First-principles data

| Formula | Space group | Method | Result |
|---|---|---|---|
| CuBC4N4 | P-43m | HSE06 | conventional cell volume (10 atoms) 160.7 Å³ |
| CsCl-type cesium bromide | Pm$\bar{3}$m | r2SCAN+rVV10 | conventional cell volume (Z = 1) 77.34 Å³; volume per atom 38.67 Å³ |
| WMo3 | Fm-3m | PET-OMat-S (machine-learned potential) | conventional cell volume 254.2 Å³; number of formula units Z 4 |
| B11 TiCu | - | SevenNet-0 (machine-learned potential) | conventional cell volume (4 atoms) 57.53 Å³ |
| α-Ti | P63/mmc | spline MEAM (force field) | conventional cell volume (2 atoms) 34.79 Å³ |
| AuSn2In2 | C222 | r2SCAN | conventional cell volume 501.0 Å³; number of formula units Z 4; volume per atom 25.05 Å³ |
| YCu$_4$Zn$_2$ | I4/mmm | PET-OMat-S (machine-learned potential) | conventional cell volume 207.7 Å³; number of atoms in the cell 14 |
| CoPtAl2 | P4/mmm | r2SCAN | conventional cell volume (Z = 1) 51.62 Å³ |
| AgNi$_2$Sn | Fm$\bar{3}$m | PBEsol | conventional cell volume (Z = 4) 225.4 Å³; volume per atom 14.09 Å³ |
| TaVS5 | P2/m | PET-MAD-S 1.6 (machine-learned potential) | conventional cell volume 293.0 Å³; number of formula units Z 2; volume per atom 20.93 Å³ |
| LaCr$_3$Sn | P4/nmm | r2SCAN | conventional cell volume 211.1 Å³; number of formula units Z 2 |
| PbZnSe$_2$ | P3m1 | LDA | conventional cell volume (8 atoms) 197.6 Å³; volume per atom 24.70 Å³ |